First-principles data

Sc3Te2Se in P-3m1, uniaxial [0001] strain of -1.5% by MACE-MPA-0 (machine-learned potential) => lowest optical phonon at the zone centre (negative if imaginary) 82.27 cm⁻¹
Y8NTe4Se3 in R-3m by r2SCAN+rVV10 => plasma frequency 2.22 eV, rms Fermi velocity 3.47 ×10⁵ m/s, resistivity times mean free path 38.3 ×10⁻¹⁶ Ω m², lowest plasma frequency 1.35 eV, highest plasma frequency 2.54 eV, resistivity times mean free path along best axis 29.5 ×10⁻¹⁶ Ω m²
TaAu2Al in P63/mmc by HSEsol => volume 17.1 Å³/atom
VRhPtZn in I-4m2 by DFT (r2SCAN) => volume 13.8 Å³/atom